Computed values

DFT (PBEsol) run on TaNb2C3 (space group P-6m2), on the lattice of TaMo2C3 finished: near-Fermi-level density of states (DOS, window half-width ≈ 0.4 eV) = 0.685 states/eV per atom
r2SCAN meta-GGA run on Ca3YLu2Co6 (space group Cmmm, No. 65) finished: mass per unit volume = 6.983 g cm⁻³, average distance from each atom to its closest neighbor = 2.795 angstrom, cell parameter a = 4.657 angstrom, b = 14.01 angstrom, unit-cell parameter c = 6.654 angstrom, Co-site bond length averaged over the 14 nearest neighbours = 3.056 angstrom
r2SCAN with spin–orbit coupling run on defect chalcopyrite MgGa2Se4, holes finished: thermopower S with 1e+18 carriers/cm³ at 900 K = 743 μV K⁻¹, thermopower S with 1e+19 carriers/cm³ at 900 K = 545 μV K⁻¹, thermopower S with 1e+20 carriers/cm³ at 900 K = 348 μV K⁻¹, thermopower S with 1e+21 carriers/cm³ at 900 K = 167 μV K⁻¹
r2SCAN with HSE06 band edges run on Mg3As2 (space group Ia-3, No. 206), lithium incorporated on the magnesium sublattice (remark: further charges may be stable) finished: ZPL of the conduction-band-to-defect transition (initial charge state 0) = 1.82 eV
HSE06 hybrid DFT run on PdGa2I8 (space group C2/m, No. 12) finished: calculated minimum direct energy gap = 2.08 eV, calculated E_gap with SO coupling = 1.73 eV, calculated direct band gap with SOC = 1.93 eV
r2SCAN+rVV10 run on δ-NbN(100) deposited on magnesium fluoride (100) finished: shortest distance across the interface = 2.22 angstrom, interface dipole barrier = -0.714 eV
r2SCAN shifted to the HSE06 gap run on Na2MgCuH5 (space group Cmc2_1, No. 36) finished: refractive index along the a axis at 589 nm = 2.10, b-axis refractive index at 589 nm = 1.94, refractive index nc at 589 nm = 1.91
r2SCAN with HSE06 band edges run on crystalline rhenium on top of amorphous hafnium oxide, with 4.5 interfacial O atoms per nm² (remark: a learned potential made the glass; doubtful) finished: p-type Schottky barrier height = 3.474 eV